First-principles data

| formula | symmetry | theory | energy separation between the two highest valence bands [eV] |
|---|---|---|---|
| KTlSiSe₃ | C2/m | r2SCAN+rVV10 | 0.12 |
| Bi₄Po₃S₃ | R3m | r2SCAN+rVV10 | 0.15 |
| (NO)(SO₃Cl) | P2₁/c | r2SCAN+rVV10 | 0.00 |
| K₂BeSnCl₆ | R3 | r2SCAN+rVV10 | 1.26 |